Calculated properties

pyrochlore Tb2Sn2O7; r²SCAN; single-crystal elastic constant C11 335 GPa; single-crystal elastic constant C12 116 GPa; single-crystal elastic constant C44 98.8 GPa
trigonal FeGeIrO6 (P-31c); r2SCAN+U; single-crystal elastic constant C11 372 GPa; single-crystal elastic constant C12 184 GPa; single-crystal elastic constant C13 131 GPa; single-crystal elastic constant C33 240 GPa; single-crystal elastic constant C44 98.1 GPa; single-crystal elastic constant C15 -2.1 GPa
YOF (Pbca); r²SCAN; single-crystal elastic constant C44 54.6 GPa; single-crystal elastic constant C55 51.1 GPa; single-crystal elastic constant C66 52.3 GPa
monoclinic ZrF4 (P21/c); r²SCAN; single-crystal elastic constant C11 149 GPa; single-crystal elastic constant C12 98.5 GPa; single-crystal elastic constant C13 69.4 GPa; single-crystal elastic constant C22 142 GPa; single-crystal elastic constant C23 76.5 GPa; single-crystal elastic constant C33 193 GPa
monoclinic CaP2 (P21/c); r²SCAN; single-crystal elastic constant C44 29.9 GPa; single-crystal elastic constant C55 22.3 GPa; single-crystal elastic constant C66 32.1 GPa; single-crystal elastic constant C15 13.4 GPa; single-crystal elastic constant C25 7.3 GPa; single-crystal elastic constant C35 11.6 GPa
tetragonal ordered MgSn0.5Si0.5N2 (I-42m); r²SCAN; single-crystal elastic constant C11 228 GPa; single-crystal elastic constant C12 153 GPa; single-crystal elastic constant C13 119 GPa; single-crystal elastic constant C33 244 GPa; single-crystal elastic constant C44 118 GPa; single-crystal elastic constant C66 147 GPa
orthorhombic Sr4Rh3Zn (Pmm2); r²SCAN; single-crystal elastic constant C44 24.3 GPa; single-crystal elastic constant C55 17.9 GPa; single-crystal elastic constant C66 17.9 GPa
hexagonal BaGe3 (P63/mmc); r²SCAN; single-crystal elastic constant C11 75.4 GPa; single-crystal elastic constant C12 32.4 GPa; single-crystal elastic constant C13 22.2 GPa; single-crystal elastic constant C33 42.0 GPa; single-crystal elastic constant C44 18.1 GPa
Ba4Co3NbO12 (P1); r2SCAN+U; single-crystal elastic constant C24 4.1 GPa; single-crystal elastic constant C25 0.0 GPa; single-crystal elastic constant C26 0.5 GPa; single-crystal elastic constant C34 -2.7 GPa; single-crystal elastic constant C35 0.9 GPa; single-crystal elastic constant C36 -0.5 GPa
orthorhombic CaAu2GeS4 (I222); r2SCAN+rVV10 (remark: elastically unstable); single-crystal elastic constant C11 84.7 GPa; single-crystal elastic constant C12 13.2 GPa; single-crystal elastic constant C13 28.7 GPa; single-crystal elastic constant C22 60.3 GPa; single-crystal elastic constant C23 17.0 GPa; single-crystal elastic constant C33 33.6 GPa
monoclinic MnInTeO6 (Pc); r2SCAN+U and HSE06; single-crystal elastic constant C44 83.0 GPa; single-crystal elastic constant C55 82.8 GPa; single-crystal elastic constant C66 123 GPa; single-crystal elastic constant C15 3.3 GPa; single-crystal elastic constant C25 2.8 GPa; single-crystal elastic constant C35 -13.2 GPa
Chevrel phase LuMo6S8; r²SCAN; single-crystal elastic constant C11 132 GPa; single-crystal elastic constant C12 56.8 GPa; single-crystal elastic constant C13 74.0 GPa; single-crystal elastic constant C33 254 GPa; single-crystal elastic constant C44 57.9 GPa; single-crystal elastic constant C14 21.7 GPa
monoclinic SrTe2O5 (P21/c); r²SCAN; single-crystal elastic constant C46 -1.6 GPa
Zr3NbC4 (Cmmm); r²SCAN; single-crystal elastic constant C44 181 GPa; single-crystal elastic constant C55 204 GPa; single-crystal elastic constant C66 182 GPa
orthorhombic Ca4Al3Ge (Pmm2); r²SCAN; single-crystal elastic constant C11 79.3 GPa; single-crystal elastic constant C12 26.5 GPa; single-crystal elastic constant C13 24.9 GPa; single-crystal elastic constant C22 43.1 GPa; single-crystal elastic constant C23 31.3 GPa; single-crystal elastic constant C33 75.0 GPa
monoclinic Mg8NiGa2 (C2/m); r²SCAN; single-crystal elastic constant C11 90.2 GPa; single-crystal elastic constant C12 23.8 GPa; single-crystal elastic constant C13 28.1 GPa; single-crystal elastic constant C22 102 GPa; single-crystal elastic constant C23 39.0 GPa; single-crystal elastic constant C33 87.0 GPa
orthorhombic Sc6Co5Ir (Cmmm); r²SCAN; single-crystal elastic constant C44 68.2 GPa; single-crystal elastic constant C55 68.5 GPa; single-crystal elastic constant C66 77.0 GPa
TiMnRhSi (F-43m); r²SCAN; single-crystal elastic constant C11 434 GPa; single-crystal elastic constant C12 143 GPa; single-crystal elastic constant C44 126 GPa
monoclinic Zr5TaC6 (C2/m); r²SCAN; single-crystal elastic constant C11 498 GPa; single-crystal elastic constant C12 120 GPa; single-crystal elastic constant C13 126 GPa; single-crystal elastic constant C22 499 GPa; single-crystal elastic constant C23 127 GPa; single-crystal elastic constant C33 493 GPa
monoclinic AgAs2O6 (C2/m); r²SCAN (remark: elastically unstable); single-crystal elastic constant C11 366 GPa; single-crystal elastic constant C12 138 GPa; single-crystal elastic constant C13 82.9 GPa; single-crystal elastic constant C22 309 GPa; single-crystal elastic constant C23 59.1 GPa; single-crystal elastic constant C33 166 GPa
triclinic C14H32N6 (P-1); r2SCAN+rVV10; single-crystal elastic constant C45 1.2 GPa; single-crystal elastic constant C46 0.1 GPa; single-crystal elastic constant C56 3.4 GPa
Ba4Te3F2 (C2/m); r2SCAN+rVV10; single-crystal elastic constant C11 44.2 GPa; single-crystal elastic constant C12 28.4 GPa; single-crystal elastic constant C13 27.6 GPa; single-crystal elastic constant C22 64.0 GPa; single-crystal elastic constant C23 16.5 GPa; single-crystal elastic constant C33 71.1 GPa
monoclinic Ti8C4N3 (C2/m); r²SCAN; single-crystal elastic constant C46 0.4 GPa
Sr5Rh2Zn5 (C2/m); r²SCAN; single-crystal elastic constant C11 49.2 GPa; single-crystal elastic constant C12 25.1 GPa; single-crystal elastic constant C13 16.5 GPa; single-crystal elastic constant C22 58.9 GPa; single-crystal elastic constant C23 22.5 GPa; single-crystal elastic constant C33 53.8 GPa